Compound; Symmetry; experiment; Theory; Result
Y2Rh2Zn15; R-3m; -; r²SCAN; "distance to the convex hull 30 meV per atom; E_coh 2.52 eV atom⁻¹; DOS(EF) 0.27 per eV per atom; bare Sommerfeld coefficient 12.3 mJ/(mol K²); ρ 7.76 g/cm3"
HfFe2Al10; Cmcm; -; r²SCAN; "distance to the convex hull 38 meV per atom; E_coh 4.21 eV atom⁻¹; DOS(EF) 0.23 per eV per atom; bare Sommerfeld coefficient 7.0 mJ/(mol K²); ρ 4.87 g/cm3; ΔHf (incl. SOC) -0.241 eV atom⁻¹"
HfAu6Zn6; P6/mmm; -; r²SCAN; "distance to the convex hull 19 meV per atom; E_coh 3.03 eV atom⁻¹; DOS(EF) 0.21 per eV per atom; bare Sommerfeld coefficient 6.4 mJ/(mol K²); ρ 13.93 g/cm3; ΔHf (incl. SOC) -0.293 eV atom⁻¹"
Ba2AsTe4; P21/m; -; r2SCAN+rVV10; "distance to the convex hull 96 meV per atom; E_coh 3.64 eV atom⁻¹; DOS(EF) 0.16 per eV per atom; bare Sommerfeld coefficient 2.59 mJ/(mol K²); ρ 5.66 g/cm3; ΔHf (incl. SOC) -1.131 eV atom⁻¹"
Sr2Ni5Cu12; R-3m; -; r²SCAN; "distance to the convex hull 28 meV per atom; E_coh 3.89 eV atom⁻¹; DOS(EF) 0.44 per eV per atom; bare Sommerfeld coefficient 19.9 mJ/(mol K²); ρ 7.90 g/cm3"
VMn2Ir; Fm-3m; -; r²SCAN; "distance to the convex hull 0.0 meV per atom; E_coh 5.00 eV atom⁻¹; DOS(EF) 0.52 per eV per atom; bare Sommerfeld coefficient 4.88 mJ/(mol K²); ρ 10.65 g/cm3; ΔHf (incl. SOC) -0.435 eV atom⁻¹"
AgCuMnCl6; C2/c; -; r2SCAN+U; "distance to the convex hull 29 meV per atom; DOS(EF) 0.11 per eV per atom; bare Sommerfeld coefficient 2.25 mJ/(mol K²); ρ 3.64 g/cm3"
As; Cmce; "density 5.577 g/cm³ (arsenolamprite (orthorhombic, black phosphorus type), calculated from X-ray cell, natural mineral); As (R-3m): cohesive energy 302.5 kJ/mol, Sommerfeld coefficient 0.192 mJ/(mol K²)"; r2SCAN+rVV10; "distance to the convex hull 0.0 meV per atom; E_coh 3.06 eV atom⁻¹; DOS(EF) 0.005 per eV per atom; bare Sommerfeld coefficient 0.012 mJ/(mol K²); ρ 5.28 g/cm3"
CePd5Ge3; Pnma; -; r²SCAN; "distance to the convex hull 0.0 meV per atom; E_coh 4.73 eV atom⁻¹; DOS(EF) 0.42 per eV per atom; bare Sommerfeld coefficient 8.91 mJ/(mol K²); ρ 9.61 g/cm3"
Sr2Rh4Sb3As; P-4m2; -; r²SCAN; "distance to the convex hull 23 meV per atom; E_coh 4.37 eV atom⁻¹; DOS(EF) 0.49 per eV per atom; bare Sommerfeld coefficient 11.6 mJ/(mol K²); ρ 7.97 g/cm3; ΔHf (incl. SOC) -0.784 eV atom⁻¹"
CaMgAg2; R-3m; -; r²SCAN; "distance to the convex hull 37 meV per atom; E_coh 2.61 eV atom⁻¹; DOS(EF) 0.46 per eV per atom; bare Sommerfeld coefficient 4.36 mJ/(mol K²); ρ 5.09 g/cm3"
La2Ir3CuAs4; P-4m2; -; r²SCAN; "distance to the convex hull 42 meV per atom; E_coh 5.32 eV atom⁻¹; DOS(EF) 0.45 per eV per atom; bare Sommerfeld coefficient 10.6 mJ/(mol K²); ρ 10.76 g/cm3; ΔHf (incl. SOC) -0.852 eV atom⁻¹"
Mg5Au3; I4/mcm; -; r²SCAN; "distance to the convex hull 40 meV per atom; E_coh 2.85 eV atom⁻¹; DOS(EF) 0.30 per eV per atom; bare Sommerfeld coefficient 5.76 mJ/(mol K²); ρ 7.66 g/cm3; ΔHf (incl. SOC) -0.513 eV atom⁻¹"
EuCuSb; P63/mmc; -; r²SCAN; "distance to the convex hull 0.0 meV per atom; E_coh 3.71 eV atom⁻¹; DOS(EF) 0.26 per eV per atom; bare Sommerfeld coefficient 1.86 mJ/(mol K²); ρ 7.57 g/cm3; ΔHf (incl. SOC) -0.838 eV atom⁻¹"
V2NiPd; P4/mmm; -; r²SCAN; "distance to the convex hull 64 meV per atom; E_coh 4.70 eV atom⁻¹; DOS(EF) 0.94 per eV per atom; bare Sommerfeld coefficient 8.88 mJ/(mol K²); ρ 8.54 g/cm3"
hexagonal HfRuP; -; -; r²SCAN; "distance to the convex hull 14 meV per atom; E_coh 6.49 eV atom⁻¹; DOS(EF) 0.70 per eV per atom; bare Sommerfeld coefficient 4.95 mJ/(mol K²); ρ 11.55 g/cm3; ΔHf (incl. SOC) -1.143 eV atom⁻¹"
ordered Cu4Se0.5S2.5; F-43m; -; r²SCAN; "distance to the convex hull 65 meV per atom; E_coh 3.66 eV atom⁻¹; DOS(EF) 0.26 per eV per atom; bare Sommerfeld coefficient 4.34 mJ/(mol K²); ρ 5.34 g/cm3"
Zr3MoRh2; P4/mmm; -; r²SCAN; "distance to the convex hull 20 meV per atom; E_coh 6.19 eV atom⁻¹; DOS(EF) 0.63 per eV per atom; bare Sommerfeld coefficient 8.88 mJ/(mol K²); ρ 8.87 g/cm3"
La2PdPt4Si3; P-4m2; -; r²SCAN; "distance to the convex hull 80 meV per atom; E_coh 5.93 eV atom⁻¹; DOS(EF) 0.56 per eV per atom; bare Sommerfeld coefficient 13.3 mJ/(mol K²); ρ 11.07 g/cm3; ΔHf (incl. SOC) -1.049 eV atom⁻¹"
Sr2Pd3Al5; Ibam; -; r²SCAN; "distance to the convex hull 61 meV per atom; E_coh 4.04 eV atom⁻¹; DOS(EF) 0.42 per eV per atom; bare Sommerfeld coefficient 10.0 mJ/(mol K²); ρ 5.16 g/cm3"
Rb3Tl2PaSe6; C2/m; -; r2SCAN+rVV10; "distance to the convex hull 51 meV per atom; E_coh 3.66 eV atom⁻¹; DOS(EF) 0.26 per eV per atom; bare Sommerfeld coefficient 7.3 mJ/(mol K²); ρ 5.98 g/cm3; ΔHf (incl. SOC) -1.126 eV atom⁻¹"
V6O13; C2/m; density 3.91 g/cm³; r2SCAN+U; "distance to the convex hull 0.0 meV per atom; DOS(EF) 0.10 per eV per atom; bare Sommerfeld coefficient 4.4 mJ/(mol K²); ρ 3.92 g/cm3"
Ta3PdN; Cmcm; -; r²SCAN; "distance to the convex hull 103 meV per atom; E_coh 7.22 eV atom⁻¹; DOS(EF) 0.50 per eV per atom; bare Sommerfeld coefficient 5.90 mJ/(mol K²); ρ 15.06 g/cm3; ΔHf (incl. SOC) -0.671 eV atom⁻¹"
CoZnSb; Pnma; -; r²SCAN; "distance to the convex hull 110 meV per atom; E_coh 2.91 eV atom⁻¹; DOS(EF) 0.60 per eV per atom; bare Sommerfeld coefficient 4.26 mJ/(mol K²); ρ 8.21 g/cm3; ΔHf (incl. SOC) 0.011 eV atom⁻¹"